First-principles data

Formula	Symmetry	Method	Remark	Net moment per formula unit [μB]
Lu2ZnO4	Imm2	r2SCAN	-	0.00
Ba9Sc2Hf6O23F2	I-4m2	r2SCAN	-	0.00
Na11Nb4O16	C2/m	r2SCAN	the magnetic order is undecided	1.00
GdN	Fm-3m	PBE	-	7.00
wurtzite zinc telluride	-	r2SCAN+rVV10	-	0.00
CrRh3	Pm-3m	LAK	other calculations of this phase find no net moment	1.73
copper thiophosphate (Cu3PS4)	I-42m	HSE06	-	0.00
CsK2AgO2	I4/mmm	HSE06	-	0.00
Hg4CdS5	P3221	r2SCAN	-	0.00
Sc4CP2	R-3m	r2SCAN	-	0.00
YFeSi3	I4mm	r2SCAN	-	0.00
Fe2AlO4 spinel	-	r2SCAN+U	-	0.00
MnPtSe3S	Pm	SCAN+rVV10	doubtful: the cell isn't fully relaxed; another spin order may be lower	3.0
Ti5CN4	P-6m2	TM	another spin order may be lower	1.05
Mg4ZnO5	C2/c	r2SCAN+rVV10	-	0.00
Ag3HgVO4	P1	r2SCAN	-	0.00
TiRh4CdIn2	I4/mmm	r2SCAN	-	0.00
Cr5Mn5Ni2O16	Cm	PBE+U	another spin order may be lower	40.99
Sr3Ti2NbO9	P-3m1	r2SCAN+U	-	0.00
FeRuOsGa	F-43m	r2SCAN	-	0.00
CaMgCu	Pnma	r2SCAN	-	0.00
K2AuCoO4	Amm2	r2SCAN	another spin order may be lower	2.0
LaRu3Si2	P6/mmm	r2SCAN	-	0.00
Rb2ThO3	C2/m	r2SCAN	-	0.00
Sr2MgMn3Sb4	C2	r2SCAN	-	0.00
Ti3GaO	Cmcm	r2SCAN	-	0.00
LiC6I	P3m1	r2SCAN+rVV10	-	0.00
InZr2TiN5	Pmn21	r2SCAN	-	0.00
Mn3Pt	Pm-3m	optB88-vdW	-	1.52
YCoF5	C2/c	GAM	other calculations of this phase find no net moment	3.00
ErSF	Pnma	PBE	4f moments left out	0.00
NaGeS2	P-1	HSE06	-	0.00